As4Ca5 (space group Cmce, #64), negative charge carriers (e⁻)
functional: HSE06+SOC
maximum power factor per unit relaxation time (PF/τ) at 300 K: 54 ×10¹⁰ W/(m K² s)
maximum power factor per unit relaxation time (PF/τ) at 600 K: 81 ×10¹⁰ W/(m K² s)
maximum power factor per unit relaxation time (PF/τ) at 900 K: 94 ×10¹⁰ W/(m K² s)

Al2O6W (space group P-31m, #162), holes
functional: r2SCAN+SOC
maximum power factor per unit relaxation time (PF/τ) at 300 K: 14 ×10¹⁰ W/(m K² s)
maximum power factor per unit relaxation time (PF/τ) at 600 K: 44 ×10¹⁰ W/(m K² s)
maximum power factor per unit relaxation time (PF/τ) at 900 K: 69 ×10¹⁰ W/(m K² s)

BTe (space group R-3m, #166), holes
functional: r2SCAN+SOC
maximum power factor per unit relaxation time (PF/τ) for Seebeck magnitudes ≥ 100 μV/K at 300 K: 5.7 ×10¹⁰ W/(m K² s)

AgHg2InS4 (space group Cm, #8), holes
functional: r2SCAN+SOC
remark: The undoped crystal's own electrons and holes change the coefficient by 10 μV/K or more up to 10¹⁹ per cm³ at 300 K, up to 10²⁰ at 600 K and up to 10²⁰ at 900 K, and the second set's often at heavier doping and lower temperature too. Those values, of which some even have their sign reversed, hang on the gap, and on giving electrons and holes the same relaxation time. r2SCAN usually makes a gap too narrow. HSE06 gives these bands a gap of 0.68 eV
maximum power factor per unit relaxation time (PF/τ) at 300 K: 7.4 ×10¹⁰ W/(m K² s)
maximum power factor per unit relaxation time (PF/τ) at 600 K: 18 ×10¹⁰ W/(m K² s)
maximum power factor per unit relaxation time (PF/τ) at 900 K: 27 ×10¹⁰ W/(m K² s)

BaMgO6SrTe (space group F-43m, #216), holes
functional: r2SCAN+SOC
maximum power factor per unit relaxation time (PF/τ) at 300 K: 32 ×10¹⁰ W/(m K² s)
maximum power factor per unit relaxation time (PF/τ) at 600 K: 57 ×10¹⁰ W/(m K² s)
maximum power factor per unit relaxation time (PF/τ) at 900 K: 67 ×10¹⁰ W/(m K² s)

antiperovskite ClNa3O, negative charge carriers (e⁻)
functional: r2SCAN+SOC
maximum power factor per unit relaxation time (PF/τ) at 300 K: 2.6 ×10¹⁰ W/(m K² s)
maximum power factor per unit relaxation time (PF/τ) at 600 K: 7.1 ×10¹⁰ W/(m K² s)
maximum power factor per unit relaxation time (PF/τ) at 900 K: 13 ×10¹⁰ W/(m K² s)

orthorhombic La2O7Ti2 (space group Cmc2_1, #36), negative charge carriers (e⁻)
functional: HSE06+SOC
maximum power factor per unit relaxation time (PF/τ) at 300 K: 5.9 ×10¹⁰ W/(m K² s)
maximum power factor per unit relaxation time (PF/τ) at 600 K: 16 ×10¹⁰ W/(m K² s)
maximum power factor per unit relaxation time (PF/τ) at 900 K: 24 ×10¹⁰ W/(m K² s)

BiRuTe (space group P2_1/c, #14), negative charge carriers (e⁻)
functional: r2SCAN+SOC
remark: The undoped crystal's own electrons and holes change the coefficient by 10 μV/K or more up to 10¹⁹ per cm³ at 600 K and up to 10²⁰ at 900 K, and the second set's often at heavier doping and lower temperature too. Those values hang on the gap, and on giving electrons and holes the same relaxation time. r2SCAN usually makes a gap too narrow. HSE06 gives these bands a gap of 0.76 eV
maximum power factor per unit relaxation time (PF/τ) at 300 K: 11 ×10¹⁰ W/(m K² s)
maximum power factor per unit relaxation time (PF/τ) at 600 K: 31 ×10¹⁰ W/(m K² s)
maximum power factor per unit relaxation time (PF/τ) at 900 K: 50 ×10¹⁰ W/(m K² s)

scheelite LuO4V, negative charge carriers (e⁻)
functional: r2SCAN+SOC
maximum power factor per unit relaxation time (PF/τ) at 300 K: 6.8 ×10¹⁰ W/(m K² s)
maximum power factor per unit relaxation time (PF/τ) at 600 K: 18 ×10¹⁰ W/(m K² s)
maximum power factor per unit relaxation time (PF/τ) at 900 K: 24 ×10¹⁰ W/(m K² s)

AsPO5 (space group P212121), holes
functional: r2SCAN+SOC
remark: The holes are so heavy that they may hop rather than move in bands, which the calculation assumes
maximum power factor per unit relaxation time (PF/τ) at 300 K: 12 ×10¹⁰ W/(m K² s)
maximum power factor per unit relaxation time (PF/τ) at 600 K: 17 ×10¹⁰ W/(m K² s)
maximum power factor per unit relaxation time (PF/τ) at 900 K: 19 ×10¹⁰ W/(m K² s)

BaNi2S4 (space group P2_1/m, #11), holes
functional: r2SCAN+SOC
remark: The undoped crystal's own electrons and holes change the coefficient by 10 μV/K or more up to 10¹⁸ per cm³ at 600 K and up to 10²⁰ at 900 K, and the second set's often at heavier doping and lower temperature too. Those values, of which some even have their sign reversed, hang on the gap, and on giving electrons and holes the same relaxation time. r2SCAN usually makes a gap too narrow. HSE06 gives these bands a gap of 1.95 eV
maximum power factor per unit relaxation time (PF/τ) at 300 K: 8.1 ×10¹⁰ W/(m K² s)
maximum power factor per unit relaxation time (PF/τ) at 600 K: 13 ×10¹⁰ W/(m K² s)
maximum power factor per unit relaxation time (PF/τ) at 900 K: 15 ×10¹⁰ W/(m K² s)

BrDyS (space group Pmmn, #59), holes
functional: HSE06
maximum power factor per unit relaxation time (PF/τ) at 300 K: 8.5 ×10¹⁰ W/(m K² s)
maximum power factor per unit relaxation time (PF/τ) at 600 K: 20 ×10¹⁰ W/(m K² s)
maximum power factor per unit relaxation time (PF/τ) at 900 K: 39 ×10¹⁰ W/(m K² s)

Co2InNb2Sb (space group I-42d, #122), holes
functional: r2SCAN+SOC
remark: The undoped crystal's own electrons and holes change the coefficient by 10 μV/K or more up to 10¹⁹ per cm³ at 900 K, and the second set's often at heavier doping and lower temperature too. Those values hang on the gap, and on giving electrons and holes the same relaxation time. HSE06 gives these bands a gap of 0.89 eV
maximum power factor per unit relaxation time (PF/τ) at 300 K: 8.8 ×10¹⁰ W/(m K² s)
maximum power factor per unit relaxation time (PF/τ) at 600 K: 28 ×10¹⁰ W/(m K² s)
maximum power factor per unit relaxation time (PF/τ) at 900 K: 45 ×10¹⁰ W/(m K² s)

NaPZn (space group P4/nmm, #129), negative charge carriers (e⁻)
functional: HSE06+SOC
maximum power factor per unit relaxation time (PF/τ) for Seebeck magnitudes ≥ 100 μV/K at 300 K: 5.4 ×10¹⁰ W/(m K² s)
maximum power factor per unit relaxation time (PF/τ) for Seebeck magnitudes ≥ 100 μV/K at 600 K: 18 ×10¹⁰ W/(m K² s)

ordered InSe0.25S0.75 (space group Pmn2_1, #31), negative charge carriers (e⁻)
functional: r2SCAN+SOC
remark: The undoped crystal's own electrons and holes change the coefficient by 10 μV/K or more up to 10¹⁸ per cm³ at 900 K, and the second set's often at heavier doping and lower temperature too. Those values hang on the gap, and on giving electrons and holes the same relaxation time. r2SCAN usually makes a gap too narrow. HSE06 gives these bands a gap of 1.48 eV
maximum power factor per unit relaxation time (PF/τ) for Seebeck magnitudes ≥ 100 μV/K at 900 K: 18 ×10¹⁰ W/(m K² s)

Cu2S3Sr2 (space group C2/m, #12), holes
functional: HSE06+SOC
maximum power factor per unit relaxation time (PF/τ) for Seebeck magnitudes ≥ 100 μV/K at 300 K: 15 ×10¹⁰ W/(m K² s)

NaNb3O8 (space group Ibam, #72), holes
functional: r2SCAN+SOC
maximum power factor per unit relaxation time (PF/τ) at 300 K: 22 ×10¹⁰ W/(m K² s)
maximum power factor per unit relaxation time (PF/τ) at 600 K: 36 ×10¹⁰ W/(m K² s)
maximum power factor per unit relaxation time (PF/τ) at 900 K: 45 ×10¹⁰ W/(m K² s)

BaAuSe3 (space group P21/m), holes
functional: HSE06+SOC
maximum power factor per unit relaxation time (PF/τ) at 300 K: 0.11 ×10¹⁰ W/(m K² s)

1T-S2Sn, negative charge carriers (e⁻)
functional: HSE06+SOC
maximum power factor per unit relaxation time (PF/τ) at 300 K: 21 ×10¹⁰ W/(m K² s)
maximum power factor per unit relaxation time (PF/τ) at 600 K: 53 ×10¹⁰ W/(m K² s)
maximum power factor per unit relaxation time (PF/τ) at 900 K: 84 ×10¹⁰ W/(m K² s)

Se2SrTe (space group Pm, #6), negative charge carriers (e⁻)
functional: r2SCAN+SOC
remark: The undoped crystal's own electrons and holes change the coefficient by 10 μV/K or more up to 10¹⁸ per cm³ at 600 K and up to 10¹⁹ at 900 K, and the second set's often at heavier doping and lower temperature too. Those values hang on the gap, and on giving electrons and holes the same relaxation time. r2SCAN usually makes a gap too narrow. HSE06 gives these bands a gap of 0.78 eV
maximum power factor per unit relaxation time (PF/τ) at 300 K: 5.2 ×10¹⁰ W/(m K² s)
maximum power factor per unit relaxation time (PF/τ) at 600 K: 18 ×10¹⁰ W/(m K² s)
maximum power factor per unit relaxation time (PF/τ) at 900 K: 34 ×10¹⁰ W/(m K² s)

Ba2Bi2S5 (space group C2/m, #12), negative charge carriers (e⁻)
functional: r2SCAN+SOC
remark: The undoped crystal's own electrons and holes change the coefficient by 10 μV/K or more up to 10¹⁸ per cm³ at 900 K, and the second set's often at heavier doping and lower temperature too. Those values hang on the gap, and on giving electrons and holes the same relaxation time. r2SCAN usually makes a gap too narrow. HSE06 gives these bands a gap of 1.28 eV
maximum power factor per unit relaxation time (PF/τ) for Seebeck magnitudes ≥ 100 μV/K at 300 K: 8.9 ×10¹⁰ W/(m K² s)

AsGaSZn (space group R3m, #160), negative charge carriers (e⁻)
functional: HSE06+SOC
maximum power factor per unit relaxation time (PF/τ) for Seebeck magnitudes ≥ 100 μV/K at 300 K: 1.5 ×10¹⁰ W/(m K² s)
maximum power factor per unit relaxation time (PF/τ) for Seebeck magnitudes ≥ 100 μV/K at 600 K: 4.2 ×10¹⁰ W/(m K² s)

BiIrP (space group P2_1/c, #14), holes
functional: HSE06+SOC
maximum power factor per unit relaxation time (PF/τ) at 300 K: 15 ×10¹⁰ W/(m K² s)
maximum power factor per unit relaxation time (PF/τ) at 600 K: 34 ×10¹⁰ W/(m K² s)
maximum power factor per unit relaxation time (PF/τ) at 900 K: 53 ×10¹⁰ W/(m K² s)

trirutile MgO6Sb2, negative charge carriers (e⁻)
functional: HSE06+SOC
maximum power factor per unit relaxation time (PF/τ) at 600 K: 6.4 ×10¹⁰ W/(m K² s)
maximum power factor per unit relaxation time (PF/τ) at 900 K: 11 ×10¹⁰ W/(m K² s)